Calculated properties

crystal, symmetry, system, functional, remark, result
"crystalline Hf₃TaC₄–amorphous ZrO₂ interface, with 7 O/nm² at the interface", -, -, r2SCAN with HSE06 band edges, a learned potential made the glass; doubtful, p-type barrier height 4.291 eV
Fe4PdPt3, I4/mmm, -, PBEsol+DMFT, -, long-time d-shell moment in the paramagnet (maximum over sites) 2.717 μ_B; instantaneous d-shell moment (maximum over sites) 2.900 μ_B
LiGaW2O8, P2/c, -, r2SCAN meta-GGA, -, ω_max 998 cm^-1; phonon band center 399 cm^-1; Debye temp. (from avg. phonon frequency) 766 K; maximum phonon gap width Δω_max 91 cm^-1; E_ZPE 74.3 meV atom⁻¹; specific isochoric heat capacity cv at T = 298 K 0.381 J/(g K)
carbon monoxide, "F-43m, cubic", -, HSE06 hybrid DFT, -, theoretical Eg 0.00 eV
Ca₂Au₃InAl₄, "P-4m2, tetragonal", "neutral gold-site vacancy (4-fold site), supercell size: 30 atoms", HSE06 hybrid DFT, -, "near-Fermi-level density of states (DOS, window half-width ≈ 0.4 eV) 0.365 states/eV per atom"
Mn₃Co₄As, "I4/mmm, tetragonal", -, r2SCAN meta-GGA, -, bulk modulus 204 GPa
Er2LuC2, P3m1, -, r2SCAN meta-GGA, 4f moments left out; the magnetic order is undecided, maximum atomic magnetic moment μ_max 0.04 μ_B; μ0M 0.05 T; absolute spin polarisation at the Fermi level 5 %
Hf₂MnIr₂NiAl₂, "P-4m2, tetragonal", -, PBEsol+DMFT, -, long-time d-shell moment in the paramagnet (maximum over sites) 0.628 μ_B; instantaneous d-shell moment (maximum over sites) 1.931 μ_B; ratio of the quasiparticle effective mass to the band mass 1.399